First-principles data

compound & symmetry & system & functional & remark & result \\
\hline
monoclinic Ba2 Mg1 O7 Si2 & C2/c & O vacancy (VO), on the 8f position with (x, y, z) = (0.2, 0.16, 0.77) & DD-RSH-CAM & - & (0/-) defect level above the top of the valence band 7.93 eV; (-/2-) defect level above the top of the valence band 8.25 eV \\
3C-SiC & F-43m & Si on C's site & r²SCAN with HSE06 band edges & - & (+/0) defect level above the top of the valence band 0.58 eV; (+/0) defect level below the bottom of the conduction band 1.65 eV \\
hexagonal S2 Zr1 & P6$_{3}$mc & N-for-S substitution (NS), 2a site at (0, 0, 0.12) & HSE06 & - & (+/-) defect level above the top of the valence band 0.14 eV; (+/-) defect level below the bottom of the conduction band 1.64 eV \\
YGG (Y$_{3}$Ga$_{5}$O$_{12}$) & - & H at an interstitial site (H$_{i}$) & r²SCAN with HSE06 band edges & - & (+/-) defect level above the top of the valence band 4.38 eV; (+/-) defect level below the bottom of the conduction band 0.97 eV \\
Al1 As1 & - & O–H defect pair (O$_{As}$–H$_{i}$) & HSE06 & - & (2+/0) defect level above the top of the valence band 0.21 eV; (2+/0) defect level below the bottom of the conduction band 1.88 eV \\
Sr3Si2As4 & C2/c & Ge on As's site, site 8f at 0.25 0.2 0.28 & HSE06 & further charges may be stable & (0/-) defect level above the top of the valence band 0.75 eV; (0/-) defect level below the bottom of the conduction band 0.74 eV \\
amorphous Al$_{2}$HfO$_{5}$ & - & Fe-for-Al substitution (FeAl), arithmetic mean over sites & HSE06 & this method failed its lab check; a learned potential made the glass & (+/0) defect level above the top of the valence band 0.89 eV; (+/0) defect level below the bottom of the conduction band 4.84 eV; (0/-) defect level above the top of the valence band 3.58 eV; (0/-) defect level below the bottom of the conduction band 2.15 eV; (-/2-) defect level above the top of the valence band 5.42 eV; (-/2-) defect level below the bottom of the conduction band 0.31 eV \\
orthorhombic Ba2 Ge2 Te5 & Pna2$_{1}$ & F-for-Te substitution (FTe), 4a site at (0.08, 0.7, 0.55) & HSE06 & - & (+/-) defect level above the top of the valence band 0.85 eV; (+/-) defect level below the bottom of the conduction band 0.49 eV \\
orthorhombic Cu1 Ni1 S3 Sb1 & P2$_{1}$2$_{1}$2$_{1}$ & N-for-S substitution (NS), 4a site at (0.21, 0.13, 0.91) & DD-RSH-CAM & - & (0/-) defect level above the top of the valence band 0.02 eV; (0/-) defect level below the bottom of the conduction band 1.75 eV \\
α-quartz SiO2 & P3221 & interstitial Na & r²SCAN & the host may rearrange around Na_i(-1) & (+/-) defect level above the top of the valence band 5.89 eV \\
Ca4AsPO & I4mm & F on O's site & r²SCAN with HSE06 band edges & - & (+/0) defect level above the top of the valence band 2.02 eV; (+/0) defect level below the bottom of the conduction band 0.01 eV \\
orthorhombic Ge1 O4 Sn1 & Cmmm & N-for-O substitution (NO), Wyckoff position 4h (0.21, 0, 0.5) & r²SCAN with HSE06 band edges & further charges may be stable & (0/-) defect level above the top of the valence band 2.29 eV; (0/-) defect level below the bottom of the conduction band 0.68 eV \\
monoclinic Cs2 N12 Pd1 & P2$_{1}$/c & P-for-N substitution (PN), crystallographic site 4e, x/a = 0.16, y/b = 0.68, z/c = 0.63 & r²SCAN with HSE06 band edges & further charges may be stable & (+/0) defect level above the top of the valence band 0.91 eV; (+/0) defect level below the bottom of the conduction band 2.09 eV \\
monoclinic Ca4 O9 Ta2 & P2$_{1}$/c & O vacancy (VO), crystallographic site 4e, x/a = 0.2, y/b = 0.7, z/c = 0.63 & DD-RSH-CAM & - & (2+/+) defect level above the top of the valence band 4.82 eV; (2+/+) defect level below the bottom of the conduction band 2.22 eV; (+/0) defect level above the top of the valence band 5.48 eV; (+/0) defect level below the bottom of the conduction band 1.57 eV; (0/-) defect level above the top of the valence band 6.20 eV; (0/-) defect level below the bottom of the conduction band 0.85 eV \\
Mg2SnSiAs4 & I-4 & Mg vacancy, site 2c at 0 0.5 0.25 & r²SCAN+rVV10 with HSE06 band edges & further charges may be stable & (2+/-) defect level above the top of the valence band 0.48 eV; (2+/-) defect level below the bottom of the conduction band 1.41 eV; (-/2-) defect level above the top of the valence band 0.62 eV; (-/2-) defect level below the bottom of the conduction band 1.27 eV \\
CaYCuTeSe2 & Cmcm & Se vacancy & r²SCAN+rVV10 with HSE06 band edges & further charges may be stable & (2+/+) defect level above the top of the valence band 0.43 eV; (2+/+) defect level below the bottom of the conduction band 1.04 eV; (+/0) defect level above the top of the valence band 0.55 eV; (+/0) defect level below the bottom of the conduction band 0.91 eV \\
trigonal H6 Mg1 Sr2 & P$\bar{3}$m1 & H vacancy (VH) & DD-RSH-CAM & - & (+/0) defect level above the top of the valence band 3.08 eV; (+/0) defect level below the bottom of the conduction band 1.48 eV; (0/-) defect level above the top of the valence band 3.64 eV; (0/-) defect level below the bottom of the conduction band 0.92 eV \\
Ca3SiO & Imma & interstitial Ca & r²SCAN with HSE06 band edges & further charges may be stable & (2+/+) defect level above the top of the valence band 0.58 eV; (2+/+) defect level below the bottom of the conduction band 0.01 eV; (+/0) defect level above the top of the valence band 0.59 eV; (+/0) defect level below the bottom of the conduction band 0.00 eV \\
Si & - & Zn–Si defect pair (Zn$_{Si}$–Si$_{i}$) & r²SCAN & Zn_Si–Si_i(+1) has rearranged away from the named sites; Zn_Si–Si_i(0) has rearranged away from the named sites & (+/0) defect level above the top of the valence band 0.39 eV \\
tetragonal Se2 Si1 & I$\bar{4}$2d & As-for-Se substitution (AsSe) & r²SCAN+rVV10 with HSE06 band edges & - & (+/0) defect level above the top of the valence band 0.30 eV; (+/0) defect level below the bottom of the conduction band 2.98 eV; (0/-) defect level above the top of the valence band 1.54 eV; (0/-) defect level below the bottom of the conduction band 1.74 eV \\
orthorhombic Cd4 S1 Se3 & Pmn2$_{1}$ & In-for-Cd substitution (InCd), 2a site at (0, 0.83, 0.48) & r²SCAN+rVV10 with HSE06 band edges & - & (+/0) defect level above the top of the valence band 1.70 eV; (+/0) defect level below the bottom of the conduction band 0.02 eV \\
tetragonal Ag1 Cu1 Sn1 Te4 Zn1 & I$\bar{4}$ & Al-for-Sn substitution (AlSn) & r²SCAN+rVV10 with HSE06 band edges & - & (0/-) defect level above the top of the valence band 0.06 eV; (0/-) defect level below the bottom of the conduction band 0.38 eV \\
orthorhombic Cu1 S1 Sc1 Se2 Sr1 & Cmcm & F-for-Se substitution (FSe) & DD-RSH-CAM & - & (+/0) defect level above the top of the valence band 1.99 eV; (+/0) defect level below the bottom of the conduction band 0.03 eV \\
YZn3N3 & P63/mmc & Zr on Y's site & DD-RSH-CAM & - & (+/0) defect level above the top of the valence band 2.06 eV; (+/0) defect level below the bottom of the conduction band 0.00 eV \\
orthorhombic Ag1 Al1 Se1 Te1 & I2$_{1}$2$_{1}$2$_{1}$ & Se vacancy (VSe) & HSE06 & - & (2+/0) defect level above the top of the valence band 0.67 eV; (2+/0) defect level below the bottom of the conduction band 1.40 eV; (0/-) defect level above the top of the valence band 1.65 eV; (0/-) defect level below the bottom of the conduction band 0.42 eV \\
orthorhombic Cl2 O2 W1 & Pmc2$_{1}$ & vanadium-for-W substitution & HSE06 & further charges may be stable & (+/-) defect level above the top of the valence band 1.39 eV; (+/-) defect level below the bottom of the conduction band 1.81 eV \\
cubic Ca1 In2 O4 & Fd$\bar{3}$m & Li-for-Ca substitution (LiCa) & DD-RSH-CAM & further charges may be stable & (0/-) defect level above the top of the valence band 2.16 eV; (0/-) defect level below the bottom of the conduction band 2.78 eV \\
2H delafossite YCuO$_{2}$ & - & O vacancy (VO) & DD-RSH-CAM & - & (2+/+) defect level above the top of the valence band 1.38 eV; (2+/+) defect level below the bottom of the conduction band 3.63 eV; (+/0) defect level above the top of the valence band 1.90 eV; (+/0) defect level below the bottom of the conduction band 3.11 eV \\
monoclinic HfO$_{2}$ & P2$_{1}$/c & S–vacancy defect pair (SO–VO) & HSE06 & S_O–v_O(+8) is lower with its parts further apart; S_O–v_O(+8) has rearranged away from the named sites; S_O–v_O(+8) may not be converged; S_O–v_O(+6) is lower with its parts further apart; S_O–v_O(+6) has rearranged away from the named sites; S_O–v_O(+6) may not be converged; the host may rearrange around S_O–v_O(+6); the host may rearrange around S_O–v_O(+8); a level of S_O–v_O may be missing & (8+/6+) defect level above the top of the valence band 0.61 eV; (8+/6+) defect level below the bottom of the conduction band 5.07 eV \\
Cu2O & Pn-3m & Cl on O's site next to Mg on Cu's site & r²SCAN & Cl_O–Mg_Cu can rearrange into a lower defect & (2+/+) defect level above the top of the valence band -0.46 eV \\
luzonite-type InGa$_{3}$As$_{4}$ & - & C-for-As substitution (CAs) & r²SCAN+rVV10 with HSE06 band edges & - & (0/-) defect level above the top of the valence band 0.03 eV; (0/-) defect level below the bottom of the conduction band 0.97 eV \\
orthorhombic Ag1 Cd2 Ga1 S4 & Pmn2$_{1}$ & Mn-for-Ga substitution (MnGa) & DD-RSH-CAM & - & (+/0) defect level above the top of the valence band 0.06 eV; (+/0) defect level below the bottom of the conduction band 2.77 eV; (0/-) defect level above the top of the valence band 0.66 eV; (0/-) defect level below the bottom of the conduction band 2.16 eV \\